According to r²SCAN+rVV10, amorphous HfAlOxNy (Hf:Al = 58:42, O:N = 61:39) (remark: a learned potential made the glass) has a dens. of 7.632 g/cm^3, a tensile modulus of 164.803 GPa, a mean coordination of the cations of 5.234, an average bond distance of 2.035 Å and a formation energy per atom (E_form) of -2.696 eV/atom.

At the r²SCAN+rVV10 level, amorphous Al49P30B21 oxide (remark: a learned potential made the glass) shows a Born effective charge averaged over Al atoms of 2.80 e, a Born effective charge averaged over B atoms of 2.20 e, a Born effective charge averaged over O atoms of -1.60 e and a Born effective charge averaged over P atoms of 3.49 e.

According to HSE06, C13H11NO3S (P-1, #2) has a computed Eg of 2.77 eV.

According to r²SCAN+SOC, p-type carriers in Ga3AsSe3 (Cm, #8) (remark: The undoped crystal's own electrons and holes change the coefficient by 10 μV/K or more up to 10¹⁸ per cm³ at 900 K, and the second set's often at heavier doping and lower temperature too. Those values hang on the gap, and on giving electrons and holes the same relaxation time. r2SCAN usually makes a gap too narrow. HSE06 gives these bands a gap of 1.31 eV) has a largest ratio of power factor to scattering time at room temperature of 15 ×10¹⁰ W/(m K² s), a largest ratio of power factor to scattering time at 600 K of 26 ×10¹⁰ W/(m K² s) and a largest ratio of power factor to scattering time at 900 K of 32 ×10¹⁰ W/(m K² s).

At the PBEsol level, SrGdO4 (strontium gadolinium oxide) (Cm, #8) (on the lattice of SrLaO4) (remark: doubtful: the cells may be in different spin or electronic states, so their differences needn't come from the stated change) shows a lowest zone-center optical phonon frequency (negative if imaginary) of 100.5 1/cm.

According to r2SCAN, La2MgIr4Si3 (lanthanum magnesium iridium silicide) (P-4m2, #115) has an electric field gradient Vzz at La of -7.17 ×10²¹ V/m², a La-site field-gradient asymmetry parameter of 0.88, an unsigned quadrupole coupling constant (QCC) of La of 35.7 MHz, a highest NQR transition frequency for La of 7.02 MHz, an electric field gradient Vzz at Mg of 0.43 ×10²¹ V/m² and a Mg-site field-gradient asymmetry parameter of 0.00.

According to r²SCAN with HSE06 band edges, Sn_Ga in Ga4SnO7 (gallium tin oxide) (Pmn2_1, #31) (site 4b at 0.24 0.68 0.02) has a (+/-) level relative to the valence band maximum of 2.49 eV and a (+/-) level's depth below the conduction band minimum of 1.41 eV.

According to r2SCAN, MgZr4C2N3 (Immm) has a volume per atom of 12.2 Å³/atom.